Rh5Sn3 (Cmmm), Ga substituting for Sn (8-fold site), 1 in 12 by hybrid DFT (HSE06) => density of states within about 0.4 eV of the Fermi level 0.366 states/eV per atom
InB3P2As2 (Amm2) by DFT (r2SCAN) (remark: doubtful: the average over energy may be far from the value at the Fermi level itself, and can even change the other way) => density of states within about 0.4 eV of the Fermi level 0.038 states/eV per atom
AuInSn (F-43m) by SG4 (remark: doubtful) => density of states within about 0.4 eV of the Fermi level 0.335 states/eV per atom
TiTaMo2 (P4/mmm), Sc dopant on a Ta site, 1/8 substitution by hybrid DFT (HSE06) => density of states within about 0.4 eV of the Fermi level 1.080 states/eV per atom
WAs2 (C2/m), Nb dopant on a W site, 1/12 substitution by DFT (r2SCAN) => density of states within about 0.4 eV of the Fermi level 0.391 states/eV per atom
TiSn3S7Te (P3m1), +2.4% strain along [11-20], no Poisson relaxation by rev-vdW-DF2 (remark: doubtful: the average over energy may be far from the value at the Fermi level itself, and can even change the other way) => density of states within about 0.4 eV of the Fermi level 0.350 states/eV per atom
CuSO4 (Pnma), neutral Cu interstitial, 48-atom cell by DFT-PBEsol (remark: not the ground state) => density of states within about 0.4 eV of the Fermi level 0.272 states/eV per atom, spin polarisation near the Fermi level -70.91 %, net spin moment of the cell 6.999 μB, largest spin moment on one atom 0.588 μB
CaCrMnP2 (I-4m2), Sr dopant on a Ca site, 1/5 substitution by MS-B86bl => density of states within about 0.4 eV of the Fermi level 0.446 states/eV per atom, spin polarisation near the Fermi level -9.13 %, net spin moment of the cell 17.52 μB, largest spin moment on one atom 1.911 μB
Pt2In3 (P-3m1), Fe dopant on an In site (6-fold site), doped with 11.1% iron by hybrid DFT (HSE06) => density of states within about 0.4 eV of the Fermi level 0.251 states/eV per atom, spin polarisation near the Fermi level -17.08 %, net spin moment of the cell 3.658 μB, largest spin moment on one atom 3.571 μB
Ca8Pt16Al11GaSi4 (Imm2) by HSEsol => density of states within about 0.4 eV of the Fermi level 0.378 states/eV per atom
MnAu4Al2 (I4/mmm), Mg dopant on a Mn site, 1/4 substitution by DFT (LDA) => density of states within about 0.4 eV of the Fermi level 0.418 states/eV per atom, spin polarisation near the Fermi level -5.97 %, net spin moment of the cell 3.535 μB, largest spin moment on one atom 3.371 μB
Hf3ZrRe8 (P3m1) by DFT-PBEsol => density of states within about 0.4 eV of the Fermi level 0.877 states/eV per atom, energy of mixing from HfRe2 and ZrRe2 in the P63/mmc structure -0.152 meV/atom
Pd5P (C2/m), fixed Pd5As cell by DFT-PBEsol => density of states within about 0.4 eV of the Fermi level 0.683 states/eV per atom
Fe12Co3Ni (Pm-3m) by hybrid DFT (HSE06) => density of states within about 0.4 eV of the Fermi level 0.364 states/eV per atom, spin polarisation near the Fermi level -49.30 %, largest spin moment on one atom 3.106 μB
Sc7WSi16 (C2), middle impurity pair by DFT (r2SCAN) => density of states within about 0.4 eV of the Fermi level 0.304 states/eV per atom, interaction energy of the pair (negative for attraction) 0.180 eV
Mo3VS7Te (Pm) by HSE06+D3(BJ) => density of states within about 0.4 eV of the Fermi level 0.218 states/eV per atom